Computed values

Crystal & Space group & Functional & Result \\
\hline
tetragonal RuCrVNb & P4mm & r2SCAN & absorptive part of the interband relative permittivity at 0.5 eV 77; absorptive part of the interband relative permittivity at 0.75 eV 76; absorptive part of the interband relative permittivity at 1 eV 48; absorptive part of the interband relative permittivity at 1.25 eV 35; absorptive part of the interband relative permittivity at 1.5 eV 35; absorptive part of the interband relative permittivity at 2 eV 39 \\
CsTlSe4 & Cm & r2SCAN shifted to the HSE06 gap with spin–orbit coupling & high-frequency dielectric constant 32.3; real part of the complex refractive index at 589 nm 3.12; long-wavelength Δn 5.730; 589 nm birefringence 2.751; threshold energy for direct absorption of 1 per micrometer 0.32 eV \\